Calculated properties

- CaMnCu3Ge3 (space group P4/nmm): r2SCAN+rVV10 cell volume V (Z = 2) 258.1 Å³, volume per atom 16.13 Å³